Calculated properties

When melilite-type CoBa2Si2O7 is calculated with DFT-HSE06, the unit cell volume is 367.4 Å³ and the number of formula units Z is 2.